{"compound": "tetragonal Ba2Ag2TeSF2", "space_group": "P4mm", "system": "free carriers (electrons)", "method": "r²SCAN + spin-orbit coupling", "Seebeck coefficient (1e+18 cm⁻³ doping, 300 K) [uV/K]": -366, "Seebeck coefficient (1e+19 cm⁻³ doping, 300 K) [uV/K]": -180, "Seebeck coefficient (1e+20 cm⁻³ doping, 300 K) [uV/K]": -54}
{"compound": "monoclinic Ba4AsSe2I", "space_group": "P2/m", "method": "r²SCAN+rVV10", "computed E_gap [eV]": 0.54}
{"compound": "monoclinic SiCH2Cl3", "space_group": "P21/c", "method": "r²SCAN+rVV10", "electric field gradient Vzz at Si [×10²¹ V/m²]": -5.59, "quadrupole asymmetry parameter for silicon": 0.02, "electric field gradient Vzz at C [×10²¹ V/m²]": 1.07, "quadrupole asymmetry parameter for carbon": 0.40}
{"compound": "cubic HfCo4Al", "space_group": "F-43m", "method": "DFT (r2SCAN)", "Hf atomic magnetic moment μ(Hf) [μ_B]": -0.29, "Co atomic magnetic moment μ(Co) [μ_B]": 1.53}
{"compound": "orthorhombic Ti2IrGa", "space_group": "Cmmm", "method": "DFT (r2SCAN)", "bulk elastic modulus [GPa]": 180}
{"compound": "monoclinic Li3BaHoO4", "space_group": "P21/m", "method": "DFT (r2SCAN)", "average volume per atom [A^3/atom]": 13.8}
{"compound": "Fe2MnGeN", "space_group": "I4/mcm", "system": "(100) surface, 5.1 Å film", "method": "PBEsol+DMFT", "remark": "not the ground state", "maximum long-time d-shell magnetic moment in the paramagnetic phase [μ_B]": 2.513, "maximum instantaneous local moment of a d shell [μ_B]": 2.955}
{"compound": "tetragonal Sr2RuAgN", "space_group": "P4/mmm", "method": "DFT (PBEsol)", "in-plane ρλ product [10⁻¹⁶ Ω m²]": 46.21, "ρ0λ along c [10⁻¹⁶ Ω m²]": 7.293, "νH": 0.278, "polycrystalline P-wave velocity [km s⁻¹]": 4.477, "transverse wave speed cT in a polycrystalline solid [km s⁻¹]": 2.482, "elastic Debye temperature θD [K]": 295.7}
{"compound": "θ-Al2O3", "space_group": "C2/m", "system": "gallium substituting for aluminum complexed with an aluminum monovacancy", "method": "hybrid DFT (HSE06)", "remark": "v_Al(+2) can rearrange into a lower defect; the host may rearrange around v_Al(+2)", "binding energy (Fermi level at the valence band maximum, isolated defects minus complex) [eV]": -0.77}
{"compound": "hexagonal BaNiO3 (10-10) deposited on rhombohedral RbSmS2 (10-14)", "method": "r²SCAN+rVV10 with HSE06 band edges", "remark": "4f levels left out", "VBO (film − the substrate) [eV]": -1.22, "CBO (film − the substrate) [eV]": -1.11}
{"compound": "orthorhombic ZrFe2Al5", "space_group": "Cmme", "method": "DFT (r2SCAN)", "product of resistivity and electron mean free path along the least favourable axis [×10⁻¹⁶ Ω m²]": 45.1}
{"compound": "triclinic Ga3O3N", "space_group": "P1", "method": "DFT (r2SCAN)", "mean atoms-in-molecules (AIM) charge on Ga [e]": 1.88, "mean atoms-in-molecules (AIM) charge on O [e]": -1.33, "mean atoms-in-molecules (AIM) charge on N [e]": -1.65}